With DD-RSH-CAM, we obtain for K_{Si} in 4H-carborundum (No. 186) (position 2a, x/a = 0, y/b = 0, z/c = 0) a (3-/2-) level relative to the valence band maximum of 2.67 eV and a (3-/2-) level's depth below the conduction band minimum of 0.69 eV.
Calculations on Pb2Sc5Hf2N6 (No. 194) with r2SCAN yield a mass density of 8.10 g/cm3, a signed distance to the hull of all other phases (positive above) of 101 meV per atom, an atomization energy per atom of 6.18 eV/atom and a density of states at the Fermi level of 0.27 per eV per atom.
With r2SCAN, we obtain for BaSrW2O8 (I-4m2) an electronic contribution to the dielectric constant of 2.91, an ε_ion of 4.00, an index of refraction (n) of 1.71, a birefringence magnitude of 0.090, a reflectance R (hν < Eg) of 0.068 and an electronic dipole polarizability of 20.2 Å³ per formula unit.
With r2SCAN, we obtain for PrNdNb2O8 (No. 82) (remark: 4f levels left out) an E_above_hull of 1 meV per atom and a mass density of 6.06 g/cm3.
Calculations on Cu2CdSiS2Se2 (No. 42) (at a pressure of 1 GPa) with GW (G₀W₀@r2SCAN) yield a calculated min. direct gap of 1.485 eV.
With r2SCAN+rVV10, we obtain for C12H10N2O7S2Zn2 (No. 2) an E_above_hull of 222 meV per atom, an atomization energy per atom of 4.93 eV/atom and a mass density of 2.31 g/cm3.
Calculations on Zn2ICl3 (No. 25) with r2SCAN+rVV10 shifted to the HSE06 gap yield a static refractive index n(0) of 1.89, an electronic contribution to the dielectric constant of 3.56, a refractive index at a wavelength of 589 nm of 1.93, a double refraction at long wavelengths of 0.076, a 589 nm birefringence of 0.090 and an Abbe no. of 30.
Calculations on Ru2Sb3P (No. 6) (at 300 kelvin) with r2SCAN yield a phonon thermal conductivity of 15 W/(m K), a lattice thermal conductivity κ_pure of isotopically pure material of 15 W/(m K), a lattice thermal conductivity κL for 100 nm grains of 8.6 W/(m K), a lattice contribution to the thermal diffusivity of 7.6 mm²/s, a constant-volume heat capacity of 1.94 MJ/(m³ K) and a Cv-weighted anharmonic phonon linewidth as % of frequency of 0.56.
With r2SCAN+rVV10, we obtain for KLuSe2 (No. 166) a zz component of the K electric-field-gradient tensor in its principal axis system of -1.68 ×10²¹ V/m², an asymmetry parameter η of the K EFG tensor of 0.00, a magnitude of the K quadrupole coupling constant of 2.44 MHz, a highest nuclear quadrupole resonance frequency of potassium of 1.22 MHz, a zz component of the Lu electric-field-gradient tensor in its principal axis system of 1.92 ×10²¹ V/m² and an asymmetry parameter η of the Lu EFG tensor of 0.00.
With r2SCAN, we obtain for RhPtZn4 (No. 12) (remark: metallic, and in good metals electrons carry most of the heat) a bulk-to-shear modulus ratio of 3.28, a longitudinal acoustic velocity of 4.47 km/s, a speed of sound (transverse waves) of 2.08 km/s, an average elastic wave velocity vm of 2.34 km/s, a Debye temperature TD of 291 K and a minimum lattice thermal conductivity of 0.83 W/(m K).
With r2SCAN+U, we obtain for Cu2FeO4 (No. 74) a shear elastic modulus of 63.5 GPa, an elastic modulus (E) of 170 GPa, a Poisson's ratio ν of 0.34, a mass density of 5.73 g/cm3, an incompressibility K of 170 GPa and a Ranganathan–Ostoja-Starzewski anisotropy index of 0.40.
With DD-RSH-CAM, we obtain for H_{i} in chalcopyrite beryllium silicon nitride (No. 122) a (-/+) level relative to the valence band maximum of 4.37 eV and a (-/+) level's depth below the conduction band minimum of 1.44 eV.
With r2SCAN+rVV10, we obtain for Na4Y3NpTe8 (R-3m) an E_above_hull of 1 meV per atom, an atomization energy per atom of 4.17 eV/atom, a mass density of 5.32 g/cm3 and a formation energy with SOC of -1.485 eV/atom.
Calculations on TaWRu4In2 (R-3m) (1 + 1 superlattice) with PBEsol yield a calculated energy band gap of 0.0 eV.
Calculations on TmSbO4 (No. 14) with r2SCAN (remark: 4f levels left out) yield an E_above_hull of 0.0 meV per atom, a mass density of 8.10 g/cm3 and a formation energy with SOC of -2.664 eV/atom.
Calculations on C9H4ClNO4 (No. 14) with r2SCAN+rVV10 yield a C–H nearest-neighbor distance of 1.08 Å, a C–O nearest-neighbor distance of 1.21 Å, an O–N nearest-neighbor distance of 1.22 Å, a NN C–C separation of 1.36 Å and a C–Cl nearest-neighbor distance of 1.71 Å.
Calculations on the (103) surface of Mg4Ag3 (I4/mmm) (ending in Ag over Mg, Mg, Ag and Mg) with r2SCAN yield a workfunction of 3.9 eV.
Calculations on HfTaPt4 (No. 12) with r2SCAN yield a DOS at EF with SOC of 0.29 per eV per atom and an E_coh (SOC) of 6.64 eV/atom.
Calculations on C30H34 (No. 2) with r2SCAN+rVV10 yield a hole eff. mass (a direction) of 1.1 m_0.
Calculations on Ga4N3Sb (No. 156) with BEEF-vdW yield a V/N of 16 Å^3/atom.
Calculations on Cs2KAt3 (No. 164) with r2SCAN+rVV10 yield a valence-band separation Ev1 − Ev2 of 0.00 eV.
Calculations on ThRhSb (F-43m) with HSE06 yield a calculated minimum direct band gap of 1.65 eV.
With r2SCAN, we obtain for Mg3Se2S (No. 9) a V/N of 25 Å^3/atom.
With r2SCAN+U, we obtain for the (001) facet of SrMnO(BO3) (No. 62) (outermost layer B, subsurface 2 O) an on-site magnetic moment μ of the outermost Mn atoms of 3.24 μB.